Computed values

Co2TiSi2 (I4/mmm) | r2SCAN | intrinsic resistivity at 300 K: 16 micro-ohm cm
YRuB2 (Pnma) | r2SCAN | intrinsic resistivity at 300 K: 214 micro-ohm cm
Mo3 Ta1 Zr2 (P2/m) | r2SCAN | intrinsic resistivity at 300 K: 25 micro-ohm cm
Ag3 Sn1 (I4/mmm) | r2SCAN | intrinsic resistivity at 300 K: 10 micro-ohm cm; vs measured: Ag3 Sn1 (Cu3Ti type (oP8), Pmmn): resistivity 12.5 μΩ cm
ScNiSi (P-62m), on the lattice of ScNiAl | PBEsol | intrinsic resistivity at 300 K: 33 micro-ohm cm
C5 V1 W4 (P6̄m2) | PBEsol | intrinsic resistivity at 300 K: 27 micro-ohm cm
Ru3 Ta1 (Pm3̄m) | r2SCAN | intrinsic resistivity at 300 K: 13 micro-ohm cm
Au3 Er1 (Pmmn) | r2SCAN | intrinsic resistivity at 300 K: 15 micro-ohm cm
Al3 Au1 Pd2 (P4/mmm) | r2SCAN | intrinsic resistivity at 300 K: 9 micro-ohm cm
N5 Sc8 (R3̄m) | r2SCAN | intrinsic resistivity at 300 K: 35 micro-ohm cm
Ru5 Si3 (Pbam) | r2SCAN | intrinsic resistivity at 300 K: 76 micro-ohm cm
In2 Rh1 (Fm3̄m) | r2SCAN | intrinsic resistivity at 300 K: 8 micro-ohm cm
TaNb3 (P4/nmm) | PBEsol | intrinsic resistivity at 300 K: 19 micro-ohm cm
α-WP₂, +3.6% shear deformation between [100] and [010] | PBEsol | intrinsic resistivity at 300 K: 46 micro-ohm cm
Mo3 N5 Ta2 (P6̄m2) | r2SCAN | intrinsic resistivity at 300 K: 57 micro-ohm cm
Pd1 Pt2 Sr2 (Immm) | PBEsol with spin–orbit coupling | intrinsic resistivity at 300 K: 21 micro-ohm cm